- LuCu2Se2I (space group R-3m): HSE06 volume of the unit cell (hexagonal axes, Z = 3) 462.6 Å³, volume per atom 25.70 Å³
- Ag1 Al7 Sr2 (space group P4mm, tetragonal): r2SCAN volume of the conventional unit cell (10 atoms) 218.7 Å³